Simulation summary

According to DFT (r2SCAN), Pt3Mn4 (R3) (remark: not the ground state) has a conventional cell volume (hexagonal axes, 21 atoms) of 319.4 Å³.
At the BEEF-vdW level, Au2 Pt1 Y1 (#139) shows a cell volume V (Z = 2) of 156.9 Å³.
At the PW91 level, N3 Ti1 Zr2 (#10) shows a unit-cell volume of 137.4 Å³, a number of formula units Z of 2 and a volume per atom of 11.45 Å³.
According to r2SCAN+rVV10, Cd2 Se3 Zn1 (#9) has a unit cell volume of 629.5 Å³ and a number of formula units Z of 4.